TeAsBr (P3m1) by RPA@r²SCAN → energy relative to the C2/m phase -9.65 meV atom⁻¹